DFT results

When LaMnFeSi2 (I-4m2) is calculated with r²SCAN, the unit-cell volume (Z = 2) is 176.9 Å³.